DFT results

| crystal | space group | method | result |
|---|---|---|---|
| hexagonal Pd₂Si | - | PBE | unit-cell volume (Z = 3) 129.8 Å³ |
| CaTaIr | P4/nmm | r2SCAN | unit-cell volume 140.8 Å³; number of formula units Z 2 |
| Ta₅Co | P2/m | HSE06 | unit-cell volume (Z = 1) 102.2 Å³ |
| Zr3Co2Cu3 | P-62m | r2SCAN | unit-cell volume (Z = 1) 124.8 Å³ |
| Zn₂SiO₄ phase III | - | r²SCAN+rVV10 | unit-cell volume (Z = 4) 341.6 Å³ |
| Mg₂PbZnTe₄ | R3m | LDA | unit-cell volume (hexagonal axes, Z = 3) 819.1 Å³; volume per atom 34.13 Å³ |
| AuGaSn | P4/nmm | r2SCAN | unit-cell volume 132.1 Å³; number of formula units Z 2; volume per atom 22.02 Å³ |
| Hg₃Zn₅S₆Te₂ | P3m1 | PBEsol | unit-cell volume 376.9 Å³; number of atoms in the cell 16 |
| Mg₂V₄CN | P3̄m1 | MACE-MPA-0 (machine-learned potential) | unit-cell volume (8 atoms) 103.7 Å³ |
| FeCo2Pt | I-4m2 | r2SCAN | unit-cell volume 99.17 Å³; number of formula units Z 2 |
| LiBaAs | P6₃/mmc | PET-OMAD-S (machine-learned potential) | unit-cell volume 158.8 Å³; number of atoms in the cell 6 |
| Ta₂V₅ | I4/mmm | HSE06 | unit-cell volume (14 atoms) 205.1 Å³ |
| InGa2B2P5 | I-4m2 | PET-OMAD-S (machine-learned potential) | unit-cell volume 343.0 Å³; number of atoms in the cell 20 |
| TaSi4CGe4 | R3m | PBE | unit-cell volume (hexagonal axes) 594.0 Å³; number of formula units Z 3 |
| PdAgBi4 | P4/mmm | PBE | unit-cell volume 158.6 Å³; number of atoms in the cell 6; volume per atom 26.44 Å³ |
| YS₂ | C2/m | r²SCANh | unit-cell volume (12 atoms) 275.0 Å³; volume per atom 22.92 Å³ |
| Y3Al3In2N8 | P2/m | MACE-MPA-0 (machine-learned potential) | unit-cell volume (16 atoms) 198.6 Å³; volume per atom 12.42 Å³ |
| TiMn₃Ga₂C₂ | P3m1 | r2SCAN | unit-cell volume (8 atoms) 94.56 Å³; volume per atom 11.82 Å³ |
| Cs₂Mg₂KTlTe₄ | Cm | HSE06 | unit-cell volume 862.7 Å³; number of atoms in the cell 20 |
| YCo₄Si | P6̄m2 | MACE-MPA-0 (machine-learned potential) | unit-cell volume (Z = 1) 82.84 Å³; volume per atom 13.81 Å³ |
| Ag₈Al | I4/mmm | r2SCAN | unit-cell volume (18 atoms) 306.4 Å³ |
| MgScRh₄ | F4̄3m | PBEsol | unit-cell volume 377.9 Å³; number of atoms in the cell 24 |
| Hg8MgCdSe8Te2 | C2 | r2SCAN | unit-cell volume 1219 Å³; number of formula units Z 2; volume per atom 30.49 Å³ |
| Co3PdSi4 | R3 | GFN1-xTB (tight binding) | unit-cell volume (hexagonal axes) 294.8 Å³; number of atoms in the cell 24 |